Calculated properties

a-Si0.81La0.1B0.09OxNy (N/(N+O) = 0.77) by r²SCAN+rVV10 (remark: a learned potential made the glass) → vibrational specific heat (harmonic, T = 100 K) 0.174 J/g·K, vibrational specific heat (harmonic, T = 150 K) 0.298 J/g·K, vibrational specific heat (harmonic, T = 200 K) 0.411 J/g·K, vibrational specific heat (harmonic, T = 250 K) 0.509 J/g·K, vibrational specific heat (harmonic, T = 300 K) 0.593 J/g·K, vibrational specific heat (harmonic, T = 400 K) 0.719 J/g·K
amorphous Fe45Co28B15Zr12 by r2SCAN meta-GGA (remark: a learned potential made the glass) → vibrational specific heat (harmonic, T = 100 K) 0.229 J/g·K, vibrational specific heat (harmonic, T = 150 K) 0.313 J/g·K, vibrational specific heat (harmonic, T = 200 K) 0.361 J/g·K, vibrational specific heat (harmonic, T = 250 K) 0.389 J/g·K, vibrational specific heat (harmonic, T = 300 K) 0.408 J/g·K, vibrational specific heat (harmonic, T = 400 K) 0.429 J/g·K